Calculated properties

gallium tin tantalum oxide GaSnTaO₆ (#30)
functional: r2SCAN+rVV10
total magnetic moment per formula unit: 0.00 Bohr magnetons

NiPd4Au6 (C2/m)
functional: PBEsol
remark: the magnetic order is undecided
total magnetic moment per formula unit: 0.00 Bohr magnetons